{"compound": "Sr5NpN5", "space_group": "C2", "method": "r²SCAN", "energy separation to the next valence band of the same spin [eV]": 0.08}
{"compound": "ScZrMoO6 (scandium zirconium molybdenum oxide)", "space_group": "P42nm, no. 102", "method": "r2SCAN+U", "energy separation to the next valence band of the same spin [eV]": 0.00}
{"compound": "GaCr3HfSe8 (gallium chromium hafnium selenide)", "space_group": "R3m, no. 160", "method": "r²SCAN", "energy separation to the next valence band of the same spin [eV]": 0.00}
{"compound": "Ba2MnTiO6", "space_group": "Fm-3m", "method": "r2SCAN+U", "energy separation to the next valence band of the same spin [eV]": 0.00}
{"compound": "CrVCl4 (chromium vanadium chloride)", "space_group": "C2/c, no. 15", "method": "r2SCAN+U", "energy separation to the next valence band of the same spin [eV]": 0.20}
{"compound": "K2CeReO6 (potassium cerium rhenium oxide)", "space_group": "P4mm, no. 99", "method": "r2SCAN+U", "energy separation to the next valence band of the same spin [eV]": 2.16}
{"compound": "Fe2O8P2Ra", "space_group": "P-1, no. 2", "method": "r2SCAN+U", "energy separation to the next valence band of the same spin [eV]": 0.79}
{"compound": "BrCeO2Sr", "space_group": "Cmc21, no. 36", "method": "r2SCAN+U", "energy separation to the next valence band of the same spin [eV]": 0.00, "separation of the valence-band edges of the two spin channels [eV]": 2.82}
{"compound": "GeInNi2O6", "space_group": "P1, no. 1", "method": "r2SCAN+U", "energy separation to the next valence band of the same spin [eV]": 0.27}
{"compound": "CaNiSc4O8 (calcium nickel scandium oxide)", "space_group": "R3m, no. 160", "method": "r2SCAN+U", "energy separation to the next valence band of the same spin [eV]": 0.00}
{"compound": "ordered VI0.5Br2.5", "space_group": "P1, no. 1", "method": "r2SCAN+U+rVV10", "energy separation to the next valence band of the same spin [eV]": 0.01}
{"compound": "AgC2O6Rb2", "space_group": "C2/m, no. 12", "method": "r²SCAN", "energy separation to the next valence band of the same spin [eV]": 0.54}
{"compound": "K3CePu2S6 (potassium cerium plutonium sulfide)", "space_group": "C2/m, no. 12", "method": "r2SCAN+rVV10", "energy separation to the next valence band of the same spin [eV]": 0.49, "separation of the valence-band edges of the two spin channels [eV]": 2.19}
{"compound": "CsPbMgCl6 (cesium lead magnesium chloride)", "space_group": "P312, no. 149", "method": "r2SCAN+rVV10", "energy separation to the next valence band of the same spin [eV]": 1.17}
{"compound": "CsPbCoCl5 (cesium lead cobalt chloride)", "space_group": "C2/c, no. 15", "method": "r2SCAN+U+rVV10", "energy separation to the next valence band of the same spin [eV]": 0.20}
{"compound": "Cs4NaAg3F12 (cesium sodium silver fluoride)", "space_group": "I4/mmm, no. 139", "method": "r²SCAN", "energy separation to the next valence band of the same spin [eV]": 0.24}
{"compound": "Y2CuO4 (yttrium copper oxide)", "space_group": "I4/mmm, no. 139", "method": "r²SCAN", "energy separation to the next valence band of the same spin [eV]": 0.77}
{"compound": "Sr3Rh2O9", "space_group": "R-3c", "method": "r²SCAN", "energy separation to the next valence band of the same spin [eV]": 0.00}
{"compound": "Cs-K-Eu-Bi compound CsKEu2Bi2", "space_group": "P4mm, no. 99", "method": "r2SCAN+rVV10", "energy separation to the next valence band of the same spin [eV]": 0.00, "separation of the valence-band edges of the two spin channels [eV]": 0.91}
{"compound": "Ba20Ga5Ir7O44", "space_group": "Pm", "method": "r²SCAN", "energy separation to the next valence band of the same spin [eV]": 0.00}
{"compound": "YMoO3 (yttrium molybdenum oxide)", "space_group": "Pnma, no. 62", "method": "r2SCAN+U", "energy separation to the next valence band of the same spin [eV]": 0.00}
{"compound": "FeB12H12", "space_group": "P-1", "method": "r2SCAN+rVV10", "energy separation to the next valence band of the same spin [eV]": 0.00}
{"compound": "As2GdLaO2Zn2", "space_group": "P4mm, no. 99", "method": "r²SCAN", "energy separation to the next valence band of the same spin [eV]": 0.00}
{"compound": "inverse spinel nickel indium sulfide", "space_group": "Imma, no. 74", "method": "r²SCAN", "energy separation to the next valence band of the same spin [eV]": 0.00}